Computed values

LuGaC in Cmcm by r2SCAN -> net moment 0.00 μB/formula unit
BeFeNi$_{2}$ in P4/mmm, #123 by optB88-vdW (remark: another spin order may be lower) -> net moment 3.13 μB/formula unit
CsMgSb in P4/nmm by PBE -> net moment 0.00 μB/formula unit
COTi$_{2}$ in R$\bar{3}$m, #166 by r2SCAN -> net moment 0.00 μB/formula unit
Ru$_{2}$Se$_{3}$Te in R$\bar{3}$, #148 by r2SCAN -> net moment 0.00 μB/formula unit
MgSc$_{3}$Si in P4/nmm, #129 by r2SCAN (remark: the magnetic order is undecided) -> net moment 0.33 μB/formula unit
F$_{6}$MnSnV in P$\bar{3}$1c, #163 by r2SCAN+U -> net moment 2.00 μB/formula unit
Ge$_{2}$NpRh$_{2}$ in I4/mmm, #139 by optB86b-vdW -> net moment 4.16 μB/formula unit
HgLi$_{3}$Te$_{3}$Tl in Pmm2, #25 by r2SCAN+rVV10 -> net moment 0.00 μB/formula unit
YMgFe2 in R3m by r2SCAN -> net moment 0.00 μB/formula unit
Ba$_{3}$FeO$_{7}$Os in Cm, #8 by r2SCAN+U (remark: the magnetic order is undecided) -> net moment 2.00 μB/formula unit
Heusler Pd$_{2}$ScSn by r2SCAN -> net moment 0.00 μB/formula unit
SbVW in P4/nmm, #129 by r2SCAN -> net moment 0.00 μB/formula unit
Mg3ZnSe4 in Pmn21 by r2SCANh -> net moment 0.00 μB/formula unit
rutile ruthenium(IV) oxide by r2SCAN -> net moment 0.00 μB/formula unit
Hg$_{6}$La$_{2}$Sr in P6/mmm, #191 by r2SCAN -> net moment 0.00 μB/formula unit
monoclinic Cu$_{2}$S$_{3}$Si by HSE06 -> net moment 0.00 μB/formula unit
IrMn$_{3}$P in P$\bar{4}$m2, #115 by PBE -> net moment 0.00 μB/formula unit
manganese selenide (MnSe) in P6$_{3}$/mmc, #194 by r2SCAN (remark: not the ground state; doubtful: it relaxed to a cell whose proportions differ from the given one's by over 8%) -> net moment 5.00 μB/formula unit
Mn$_{2}$NaSe$_{3}$ in P$\bar{3}$m1, #164 by r2SCAN -> net moment 0.00 μB/formula unit
Cu8Ge in I4/mmm by r2SCAN -> net moment 0.00 μB/formula unit
K3BiO3 in I-43m by r2SCAN -> net moment 0.00 μB/formula unit
tetragonal yttrium pyrogermanate by HSE06 -> net moment 0.00 μB/formula unit
Bi$_{2}$CeLi in P4/nmm, #129 by r2SCAN+rVV10 -> net moment 0.00 μB/formula unit
rubidium hexachloroantimonate(V) (RbSbCl$_{6}$) in F$\bar{4}$3m, #216 by PBE -> net moment 0.00 μB/formula unit
KCr11O17 in R3m by r2SCAN (remark: another spin order may be lower) -> net moment 33.00 μB/formula unit
A-cerium sesquioxide by WC (remark: other calculations of this phase find no net moment) -> net moment 1.99 μB/formula unit
HgO$_{7}$U$_{2}$ in C2/m, #12 by r2SCAN+rVV10 -> net moment 0.00 μB/formula unit
AsNaNi in P4/nmm, #129 by r2SCAN -> net moment 0.00 μB/formula unit
AlPt$_{2}$Zn in P2$_{1}$, #4 by r2SCAN+rVV10 -> net moment 0.00 μB/formula unit
AgH$_{4}$Pd$_{3}$ in Pbam, #55 by r2SCAN -> net moment 0.00 μB/formula unit
PdSe$_{2}$Tl$_{2}$ in Pbam, #55 by r2SCAN+rVV10 -> net moment 0.00 μB/formula unit